DFT results

[r2SCAN+rVV10] lanthanum hafnate (110) (Fd-3m) with an YMg(110) (Pm-3m) overlayer (remark: this method failed a lab check: work of separation): interfacial work of separation = 1.19 J/m2
[r2SCAN+D3(BJ)] C20H20S2 (P-1), under 1 GPa: computed energy band gap = 2.73 eV
[r2SCAN meta-GGA] Ga3 In1 O6 (P-1): static relative permittivity = 10.7
[r2SCAN+SOC] CrFeRh4Ga2 (P4/mmm): MAE density = 1.20 MJ/m³, anisotropy energy E_ani = 0.41 meV per magnetic atom, μ₀H_a = 3.5 T, magnetic hardness parameter κ = 1.42, theoretical (BH)_max = 149 kJ/m³, μ₀M_spin = 0.87 T
[r2SCAN meta-GGA] LiNbO3-type TiNiO3 (remark: not the ground state): C44 = 78.59 GPa, maximum atom-resolved spin moment = 1.636 μB, ν_VRH = 0.317, longitudinal wave speed cL in a polycrystal = 7.867 km s⁻¹, vt (polycrystal) = 4.074 km s⁻¹, Debye temperature derived from elastic moduli = 629.9 K; vs measured: TiNiO3 (R-3): ordered moment = 2.3 μB (for Ni, neutron diffraction)
[r2SCAN+rVV10] Mo1 S2 (R-3m): lattice constant a = 3.191 Å, lattice parameter c = 18.24 Å, mass per unit volume = 4.957 g/cm³, average distance from each atom to its closest neighbor = 2.419 Å, mean separation ⟨d⟩ between molybdenum and its 6 closest neighbors = 2.419 Å; vs measured: Mo1 S2 (molybdenite, P63/mmc): density = 4.92 g/cm³
[B1WC] Cs3 O4 Sb1 (Imm2): computed energy band gap = 4.26 eV
[r2SCAN meta-GGA] Pm6 S14 Si2 Zn1 (P3): DOS effective mass md* of the conduction band = 1.3 m_0, 300 K effective density of conduction-band states NC = 3.7e+19 cm^-3, energy of the next conduction band above the lowest one = 0.52 eV, effective mass (holes) = 3.0 m_0, DOS effective mass m*_DOS (holes) = 5.7 m_0, VB effective density of states at 300 K = 3.4e+20 cm^-3
[r2SCAN with HSE06 band edges] Mg2 O7 V2 (P-1), H_i center (remark: further charges may be stable): zero-phonon transition energy for hole capture by the q = 0 defect = 2.88 eV, lattice reorganization energy λ (h⁺ capture, initial q = 0) = 1.09 eV, mean phonon energy Eph for capture of a hole by the 0 charge state = 83 meV, lower limit on the Huang–Rhys factor for hole capture by a center of charge 0 = 13.2, classical activation energy for non-radiative capture of a hole by the defect with charge 0 = 0.73 eV, photoluminescence peak energy for radiative recombination of a valence-band hole with the defect in charge state 0 = 1.79 eV
[r2SCAN meta-GGA] Ag2 In1 Mg1 (P6_3/mmc): Vzz(Mg) = 2.28 ×10²¹ V/m², magnesium electric field gradient (EFG) asymmetry parameter = 0.00, unsigned quadrupole coupling constant (QCC) of Mg = 11.0 MHz, Mg NQR frequency ν_NQR (highest line) = 3.29 MHz, Vzz(Ag) = -4.94 ×10²¹ V/m², silver electric field gradient (EFG) asymmetry parameter = 0.00
[r2SCAN+rVV10] Rb2HgZn2Cl6 (P-1): hull distance = 56 meV atom⁻¹, cohesive energy of the solid = 2.84 eV atom⁻¹, mass per unit volume = 3.61 g/cm³, ΔHf (incl. SOC) = -1.591 eV atom⁻¹
[r2SCAN meta-GGA] B1 S3 Tb1 (Pna2_1): B/G = 1.99, longitudinal acoustic velocity = 4.75 km s⁻¹, transverse elastic wave velocity vt = 2.61 km s⁻¹, average sound velocity = 2.91 km s⁻¹, θD = 323 K, κph,min = 0.77 W m-1 K-1